Simulation summary

According to r2SCAN, PdCo3 in P-6m2, No. 187 has a volume of the conventional unit cell (Z = 1) of 47.87 Å³.
According to r²SCAN+rVV10, La2NTe in P4/nmm, No. 129 has a unit cell volume of 210.6 Å³ and a number of atoms in the cell of 8.